DFT results

Task: estimate the r2SCAN result for Ge3SiO8 (space group C2/m).
Answer: Hill-averaged shear modulus GH 164.2 GPa, isotropic Young's modulus in the Voigt–Reuss–Hill (VRH) scheme 408.0 GPa, Poisson's ratio from the Hill-averaged bulk and shear moduli 0.242, longitudinal sound velocity vl (polycrystalline) 9.134 km/s and shear sound speed (polycrystalline) 5.326 km/s

Q: What does r2SCAN give for Be4 Cd1 S3 Te2 (space group Imm2)?
A: The Hill-averaged shear modulus GH is 40.12 GPa, the isotropic Young's modulus in the Voigt–Reuss–Hill (VRH) scheme is 101.5 GPa, the Poisson's ratio from the Hill-averaged bulk and shear moduli is 0.265, the longitudinal sound velocity vl (polycrystalline) is 5.436 km/s and the shear sound speed (polycrystalline) is 3.073 km/s.

Task: estimate the SevenNet-0 (machine-learned potential) result for Ge1 Ni1 Pt1 Si1 (space group Pm).
Answer: Hill-averaged shear modulus GH 33.28 GPa, isotropic Young's modulus in the Voigt–Reuss–Hill (VRH) scheme 92.94 GPa, Poisson's ratio from the Hill-averaged bulk and shear moduli 0.396, longitudinal sound velocity vl (polycrystalline) 4.361 km/s, shear sound speed (polycrystalline) 1.807 km/s and Debye characteristic temperature from elastic data 250.0 K

Q: What does PET-OMat-S (machine-learned potential) give for Fe3 Y2 Zn1 (space group R-3m)?
A: The Hill-averaged shear modulus GH is 34.43 GPa, the isotropic Young's modulus in the Voigt–Reuss–Hill (VRH) scheme is 89.58 GPa, the elastic stiffness constant C11 is 147.2 GPa, the elastic stiffness constant C12 is 61.58 GPa, the elastic stiffness constant C13 is 39.71 GPa and the elastic stiffness constant C33 is 110.9 GPa.